Calculations on the tellurium-I(0001) surface (film 7.9 angstroms in thickness) with PBEsol yield a γ_surf of 0.74 J m-2.